DFT results

Within r2SCAN+rVV10, Mg2Cd3Se5 in I-4m2 is found to have a phononic thermal conductivity κ_ph parallel to the crystallographic a axis at 300 K from the BTE at the r2SCAN level of 5.22 W m-1 K-1, a component of the lattice thermal conductivity tensor along b at 300 K (DFT-r2SCAN, BTE) of 5.22 W m-1 K-1, a c-axis lattice thermal conductivity at 300 K from the Boltzmann transport equation with r2SCAN of 3.84 W m-1 K-1, a κ-weighted median phonon MFP (r2SCAN, BTE, 300 K) of 73.0 nm, a mean κ_lat at 300 K with no phonon–isotope scattering (r2SCAN phonon BTE) of 4.87 W m-1 K-1 and a 4ph scattering rate Γ_4ph normalised by the total rate for heat-carrying modes at 300 K (BTE with r2SCAN force constants) of 23.7 %. Within AM05, the hexagonal Cu1 La2 Si2 Zn1 (112̄0) surface in P6̄m2, No. 187 (thickness t = 4.2 Å) (remark: doubtful: it includes the strain energy of another functional's geometry) is found to have an E_surf of 1.45 J/m². Within Boltzmann equation in r2SCAN, with In's mass set to 52, rhombohedral IGZO in R3m, No. 160 (temperature: 300, mass of: In, mass: 52.0) is found to have a Tr(κ_ph)/3 at T = 300 K from the phonon Boltzmann equation at the r2SCAN level, with one atomic species assigned a different mass of 20.58 W m-1 K-1, a lattice thermal conductivity along the most conductive direction at 300 K (BTE, r2SCAN, atomic mass of one element changed) of 23.88 W m-1 K-1, a r2SCAN BTE phonon thermal conductivity κ_ph in the direction of poorest heat conduction at 300 K, with one element assigned a different mass of 13.99 W m-1 K-1, a lattice thermal conductivity anisotropy κ_max/κ_min at 300 K with one element's mass changed (BTE, r2SCAN) of 1.71, a direction-averaged κ_L at 300 K without isotope scattering (r2SCAN phonon BTE, modified atomic mass for one element) of 21.05 W m-1 K-1 and a mean relative phonon linewidth at 300 K (BTE, r2SCAN, one element's mass changed) of 1.27 %. A dilute O solute on N's site in Ti7VN8 in Fm-3m was studied in r²SCAN, where its solution energy E_sol at solute saturation equals 0.33 eV and its ΔV on adding the solute equals 1.0 Å³ per solute atom. Within r²SCAN, orthorhombic Cr2 Ge1 Rh5 in Pbam, No. 55 is found to have an EFG V_zz (Cr) of -1.19 ×10²¹ V/m², an asymmetry parameter of the electric field gradient at Cr of 0.28, a modulus of the chromium nuclear quadrupole coupling e²Qq/h of 4.31 MHz, a position of the highest-frequency peak in the chromium NQR spectrum of 2.18 MHz, an EFG V_zz (Ge) of 5.69 ×10²¹ V/m² and an asymmetry parameter of the electric field gradient at Ge of 0.21. Within GGA-PBEsol, Ca2Pd2Sn in Immm (remark: without LO-TO splitting) is found to have a top zone-centre optical mode of 200 cm^-1. rhombohedral Ge1 In1 Te1 in R3̄m, No. 166 was studied in r²SCAN, where its formation enthalpy equals -0.28 eV per atom. orthorhombic Hf1 Pd1 Te2 in Pmna, No. 53 was studied in r2SCAN+rVV10, where its net magnetic moment μ equals 0.00 μB per atom. CsNaMg2Bi2 in P4mm was studied in PET-OMat-S (machine-learned potential), where its elastic constant C44 equals 3.88 GPa and its Poisson's ratio (Voigt–Reuss–Hill average) equals 0.248. Within HSE06+D3(BJ), trigonal mercury monoxide in P3₂21, No. 154 is found to have a lowest zone-center optical phonon frequency (negative if imaginary) of 39.50 cm^-1. The 119Sn Mössbauer spectrum of MgPt9Sn2 in P4/mmm was studied in r²SCAN, where its Sn isomer shift δ (vs. CaSnO₃ or SnO₂) equals 1.46 mm/s, its quadrupole splitting ΔE_Q of Sn equals -0.08 mm/s, its EFG V_zz (Sn) equals 0.99 ×10²¹ V/m² and its asymmetry parameter of the electric field gradient at Sn equals 0.00. Within HSE, monoclinic C₁₁H₁₂N₄O in C2/c, No. 15 is found to have a computed band gap of 4.07 eV.